Calculations on a TiO₂ (100) (P4₂/mnm)/wurtzite-derived Mg₂PN₃ (100) stack with r2SCAN+rVV10 with HSE06 band edges yield a valence offset (film less substrate) of -2.15 eV and a conduction offset (film less substrate) of -3.92 eV.

Calculations on a monoclinic As₂Te₃ (001)/orthorhombic Sb₂S₃ (100) stack with r2SCAN+rVV10 with HSE06 band edges yield a valence offset (film less substrate) of 0.96 eV and a conduction offset (film less substrate) of -0.16 eV.

With r2SCAN+rVV10 with HSE06 band edges, we obtain for a hexagonal ZnO (112̄0)/cubic GaP (110) stack, fit 2 a valence offset (film less substrate) of -2.09 eV and a conduction offset (film less substrate) of -1.78 eV.

Calculations on a cubic PbSe (100)/tetragonal SnO (001) stack with r2SCAN+rVV10 with HSE06 band edges yield a valence offset (film less substrate) of 0.15 eV.

With r2SCAN+rVV10 with HSE06 band edges, we obtain for a cubic CdTe (100)/orthorhombic Te₂SO₇ (010) stack a valence offset (film less substrate) of 4.25 eV and a conduction offset (film less substrate) of 0.72 eV.

With r2SCAN+rVV10 with HSE06 band edges, we obtain for a cubic SiGe (110)/rhombohedral KNdTe₂ (101̄4) stack (remark: 4f levels left out) a valence offset (film less substrate) of 0.42 eV and a conduction offset (film less substrate) of -0.16 eV.

Calculations on an anosovite-type Ta₃N₅ (110)/tetragonal SnO (001) stack with r2SCAN+rVV10 with HSE06 band edges yield a valence offset (film less substrate) of -1.15 eV and a conduction offset (film less substrate) of 0.843 eV.

With r2SCAN+rVV10 with HSE06 band edges, we obtain for a cubic InP (111)B/orthorhombic PbBr₂ (001) stack a valence offset (film less substrate) of 2.29 eV and a conduction offset (film less substrate) of 0.160 eV.

With r2SCAN+rVV10 with HSE06 band edges, we obtain for F-43m AlSb(111)B on P63/mmc WS2(0001) a valence offset (film less substrate) of 1.07 eV and a conduction offset (film less substrate) of 1.12 eV.

Calculations on a hexagonal BaAgSb (0001)/cubic AlAs (111)A stack with r2SCAN+rVV10 with HSE06 band edges yield a valence offset (film less substrate) of 1.53 eV and a conduction offset (film less substrate) of -0.10 eV.

With r2SCAN+rVV10 with HSE06 band edges, we obtain for a chalcopyrite-type ZnSnSb₂ (110)/cubic CdSe (110) stack (remark: not checked against measurements) a valence offset (film less substrate) of 1.41 eV and a conduction offset (film less substrate) of 0.38 eV.

Calculations on an emplectite BiCuS₂ (001)/cubic GaAs (100) stack with r2SCAN+rVV10 with HSE06 band edges yield a valence offset (film less substrate) of -1.21 eV and a conduction offset (film less substrate) of -1.31 eV.